Computed values

orthorhombic TaV<sub>3</sub>Pd<sub>4</sub> [Amm2, no. 38] by DFT (r2SCAN) => unit cell volume (Z = 2) 236.2 Å³
cubic NiCl [Fm-3m, no. 225] by DFT (PBEsol) => cell volume 114.2 Å³, number of formula units Z 4, volume per atom 14.28 Å³
TaRh2Ga [P4/mmm] by DFT (PBEsol) => unit-cell volume (4 atoms) 57.41 Å³
wurtzite MgO by SevenNet-l3i5 (machine-learned potential) => cell volume V (Z = 2) 48.84 Å³, volume per atom 12.21 Å³
monoclinic HgZn<sub>3</sub>O<sub>4</sub> [P2<sub>1</sub>, no. 4] by r2SCAN+rVV10 => unit-cell volume 204.8 Å³, number of formula units Z 2, volume per atom 12.80 Å³
B1 MgSe by DFT (PBEsol) => unit cell volume 161.7 Å³, number of atoms in the cell 8, volume per atom 20.21 Å³
rhombohedral VTiCN [R-3m, no. 166] by DFT (r2SCAN) => unit cell volume (hexagonal axes, Z = 6) 222.3 Å³
LuFe4B [P6/mmm] by DFT (r2SCAN) => unit-cell volume 152.8 Å³, number of formula units Z 2, volume per atom 12.73 Å³
rhombohedral BaAu<sub>2</sub>Ga [R-3m, no. 166] by SevenNet-l3i5 (machine-learned potential) => conventional cell volume (hexagonal axes, Z = 3) 319.3 Å³
cubic Tl<sub>2</sub>CeUO<sub>6</sub> [Fm-3m, no. 225] by DFT (r2SCAN) => unit-cell volume 658.8 Å³, number of formula units Z 4
orthorhombic BaFeO<sub>4</sub> [Pnma, no. 62] by DFT (r2SCAN) => volume of the conventional unit cell 364.1 Å³, number of formula units Z 4
tetragonal K<sub>2</sub>MnCl<sub>5</sub> [P4/mmm, no. 123] by r2SCANh => unit cell volume (Z = 1) 230.8 Å³
PtAlSi [Pnma] by DFT (r2SCAN) => unit cell volume 181.2 Å³, number of atoms in the cell 12, volume per atom 15.10 Å³
cubic Li<sub>2</sub>AgAl [F-43m, no. 216] by DFT (PBEsol) => unit cell volume (Z = 4) 243.6 Å³
rhombohedral MoCr<sub>7</sub> [R-3m, no. 166] by DFT (r2SCAN) => unit cell volume (hexagonal axes, 48 atoms) 640.3 Å³, volume per atom 13.34 Å³
W2Br3Cl3 [P-62m] by r2SCAN+U+rVV10 => volume of the unit cell 223.2 Å³, number of formula units Z 1